Calculated properties

r²SCAN predicts that Ti4Cr2C3P3 [C2/c] has a minimum Cr–C interatomic distance of 2.08 Å, a minimum Ti–C interatomic distance of 2.14 Å and a minimum Cr–P interatomic distance of 2.45 Å.